- Ta-Nb-W-Al compound TaNb2W3Al2 [C2, no. 5]: optB88-vdW conventional cell volume (Z = 2) 266.0 Å³
- Ir2Ag [I4/mmm]: r2SCAN conventional cell volume (Z = 2) 91.89 Å³
- Ti2PdZn [P4/mmm]: r2SCAN conventional cell volume 61.72 Å³, number of formula units Z 1
- scheelite-type calcium selenate: AM05 conventional cell volume 302.4 Å³, number of formula units Z 4, volume per atom 12.60 Å³
- Ni-Al compound NiAl2 [P-3m1, no. 164]: LDA conventional cell volume 38.75 Å³, number of formula units Z 1, volume per atom 12.92 Å³
- V3CAs [Cmcm, no. 63]: PBEsol conventional cell volume (20 atoms) 234.6 Å³
- Nb-Ir-In compound NbIr3In2 [P4/mmm, no. 123]: r2SCAN conventional cell volume (6 atoms) 98.94 Å³
- cubic potassium germanium iodide: PET-OMat-S (machine-learned potential) conventional cell volume (Z = 1) 211.3 Å³
- CdHgSe2 (cadmium mercury selenide) [R3m, no. 160]: PBEsol conventional cell volume (hexagonal axes) 343.6 Å³, number of formula units Z 3
- Ti4SnO10 [P42/mnm]: r2SCAN+rVV10 conventional cell volume (30 atoms) 320.4 Å³
- LaNi2As2 [I4/mmm]: MACE-MPA-0 (machine-learned potential) conventional cell volume 173.8 Å³, number of atoms in the cell 10, volume per atom 17.38 Å³
- ordered InSe0.5S0.5 [R3m, no. 160]: PBE+D3(BJ) conventional cell volume (hexagonal axes, 12 atoms) 329.2 Å³
- TiTaSb [I4/mmm]: r2SCAN conventional cell volume 232.3 Å³, number of formula units Z 4
- IrCuGe2 (iridium copper germanide) [Pnnm, no. 58]: PET-MAD-S 1.6 (machine-learned potential) conventional cell volume (Z = 2) 126.2 Å³, volume per atom 15.78 Å³
- ordered InSb0.6As0.4 [C2, no. 5]: PET-OMat-S (machine-learned potential) conventional cell volume 672.2 Å³, number of atoms in the cell 20, volume per atom 33.61 Å³
- C12H12CdCl2N2O2 [P-1]: r2SCAN+rVV10 conventional cell volume (31 atoms) 296.7 Å³